Calculated properties

DFT (r2SCAN) run on Zn₄BeS₅ (I4̄) finished: formation energy per atom = -1.0 eV/atom
HSE06+D3 run on BiSbSeS₂ (Pnma) finished: formation energy per atom = -0.4 eV/atom
r²SCAN+U run on Fe₂P₅O₁₆ (P2/c) finished: formation energy per atom = -2.2 eV/atom
DFT (r2SCAN) run on ScGa2Ge (P4/mmm) finished: formation energy per atom = -0.4 eV/atom
DFT (PBEsol) run on CeCu₄Al (Cmmm) finished: formation energy per atom = -0.2 eV/atom
DFT (r2SCAN) run on CrRu3Ga2 (P-3m1) finished: formation energy per atom = -0.3 eV/atom
r²SCAN+rVV10 run on YCoGa2 (Cmmm) finished: formation energy per atom = -0.6 eV/atom
BLYP run on cubic RuSe₂ finished: formation energy per atom = -0.3 eV/atom; vs measured: formation enthalpy = -170.55 kJ/mol
DFT (r2SCAN) run on SrAu₂In₃ (C2/m) finished: formation energy per atom = -0.5 eV/atom
hybrid DFT (HSE06) run on Al₈N₅P₃ (P3m1) finished: formation energy per atom = -0.9 eV/atom
r²SCAN0 run on CoSb₂O₆ (P4₂/mnm) finished: formation energy per atom = -1.7 eV/atom
DFT (r2SCAN) run on LaPdPtIn₂ (P4/nmm) finished: formation energy per atom = -0.8 eV/atom
r²SCAN+D4 run on Sb3AsS6 (Pmc21) finished: formation energy per atom = -0.3 eV/atom
DFT (r2SCAN) run on ordered LaGe₁.₅Si₀.₅ (Imm2) finished: formation energy per atom = -0.7 eV/atom
DFT (r2SCAN) run on Sc₄PdGa₁₂ (Im3̄m) finished: formation energy per atom = -0.6 eV/atom
DFT (r2SCAN) run on MgLaNi2P2 (P-3m1) finished: formation energy per atom = -1.0 eV/atom
DFT (r2SCAN) run on ordered Mg₀.₈Cd₀.₂S (I4̄m2) finished: formation energy per atom = -1.5 eV/atom
r²SCAN+rVV10 run on Bi2Te3 (Pnma) finished: formation energy per atom = -0.2 eV/atom; vs measured: Bi2Te3 (R-3m): formation enthalpy = -18.75 kcal/mol (298 K, thermochemical measurement)
r²SCAN-L run on PdCu₂Al₃ (P4/mmm) finished: formation energy per atom = -0.4 eV/atom
B3LYP run on Bi₁₂TiO₂₀ (I23) finished: formation energy per atom = -1.4 eV/atom
r²SCAN+rVV10 run on BiIn₄Te₃ (I4/mmm) finished: formation energy per atom = -0.3 eV/atom
DFT (r2SCAN) run on MgSeO₄ (Cmcm) finished: formation energy per atom = -1.6 eV/atom; vs measured: MgSeO4 (phase not stated): formation enthalpy = -968.51 kJ/mol (298 K)
DFT (r2SCAN) run on TiSe2 (P42/mnm) finished: formation energy per atom = -1.2 eV/atom
r²SCAN+rVV10 run on Ba₃Pt₂Bi₄ (C2/m) finished: formation energy per atom = -0.8 eV/atom